Crystal & Symmetry & Theory & Result \\
\hline
Pb2Se5 & P1 & r²SCAN+rVV10 & elastic constant (C44) 14.3 GPa; elastic constant (C55) 12.3 GPa; elastic constant (C66) 14.2 GPa; elastic constant (C14) 3.4 GPa; elastic constant (C15) -3.1 GPa; elastic constant (C16) 0.1 GPa \\
C$_8$H$_{10}$Mn$_3$N$_8$O$_{10}$ & P2$_1$/c & r²SCAN+rVV10 & elastic constant (C46) 6.3 GPa \\